With HSE, we obtain for MgCd2O3 [P-3m1] (carriers: holes) a smallest eigenvalue of the HSE06 hole effective mass tensor of 0.74 mₑ, a HSE06 hole effective mass along the heaviest direction of 1.54 mₑ, an assured DOS mass md* for holes from HSE06 of 3.61 mₑ, a p-type Fermi surface complexity factor calculated with the HSE06 hybrid functional of 16.4, an assured p-type complexity factor at the HSE06 level of 3.1 and a minimum vertical separation between the two highest valence bands near the VBM (HSE06) of 0.00 eV.